{"compound": "ordered Ga0.25Al0.75P", "space_group": "#215", "method": "r²SCAN", "shear modulus [GPa]": 53, "Young's modulus [GPa]": 133}
{"compound": "La2Y2O", "space_group": "P4/mmm", "method": "r2SCAN+rVV10", "shear modulus [GPa]": 38.5, "Young's modulus [GPa]": 94.0, "Poisson ratio": 0.22, "density [g/cm³]": 5.91, "hydrostatic bulk modulus [GPa]": 54.3, "universal anisotropy index": 0.40}